Simulation summary

Within r2SCAN+rVV10, TlCu2IBr2 (P21/m) is found to have an effective mass m$_{n}$* for electrons 4° away from [10−1] of 0.34 m0, an electron effective mass along [010] of 0.51 m0 and an effective mass m$_{n}$* for electrons 8° away from [101] of 0.76 m0.

PtCrSbO6 (P42nm) was studied in r2SCAN+U, where its average electron effective mass equals 1.20 m0.

Within r2SCAN+rVV10, Ba2MgAs2 (Cmc21) (at 300 K) is found to have a cutoff frequency for 50% of the phonon heat transport of 34 1/cm and a cutoff frequency for 90% of the phonon heat transport of 85 1/cm.

Within r2SCAN+rVV10, La6MnBi2 (P-62m) is found to have a number of electrons in occupied 6s states per Bi atom of 1.6, a bismuth 6s band centre (filled states only, Fermi level at zero) of -10.90 eV, a number of electrons in occupied 6p states per Bi atom of 3.6 and a bismuth 6p band centre (filled states only, Fermi level at zero) of -2.53 eV.

F on Te's site in InSiTe (R-3m) (in the growth that favours it most) was studied in r2SCAN+rVV10 with HSE06 band edges, where its defect formation energy of the +1 charge state for E$_{F}$ at the valence band edge equals 0.72 eV and its defect formation energy of the -1 charge state for E$_{F}$ at the valence band edge equals 1.90 eV.

the (0001) CsHg(NO$_{3}$)Cl$_{2}$ surface (P6$_{3}$/mmc) was studied in HSE06, with the vacuum from r2SCAN+rVV10, where its surface IP (HSE06) equals 7.10 eV and its surface electron affinity (EA) from the HSE06 hybrid functional equals 2.09 eV.

CoRhTe6 (R-3) was studied in r2SCAN meta-GGA, where its color coordinate L* equals 83, its colour parameter a* equals 0.00, its color parameter b* equals 0.00 and its CIELAB chroma C* equals 0.00.

LiCa$_{2}$Br$_{5}$ (Cmcm) was studied in r2SCAN+rVV10, where its ΔH$_{f}$ equals -2.09 eV atom⁻¹.